DFT results

| Crystal | Space group | Case | lab value | Functional | Electron effective mass [m₀] |
|---|---|---|---|---|---|
| K3Sr2RuO6 | C2/m | - | - | DFT (r2SCAN) | 9.80 |
| orthorhombic tridymite (SiO2) | C2221 | +3.6% shear strain between [001] and [100] | SiO2 (amorphous): electron mass 0.5 m_e (film, tunnelling effective mass, thermally grown thin oxide, Fowler-Nordheim tunnelling) | N12 | 0.62 |